Calculated properties

With DFT (r2SCAN), we obtain for ZrTaGaC (#187) an interband contribution to ε$_{2}$ at 0.5 eV of 37, an interband contribution to ε$_{2}$ at 0.75 eV of 38, an interband contribution to ε$_{2}$ at 1 eV of 33, an interband contribution to ε$_{2}$ at 1.25 eV of 32, an interband contribution to ε$_{2}$ at 1.5 eV of 25 and an interband contribution to ε$_{2}$ at 2 eV of 18.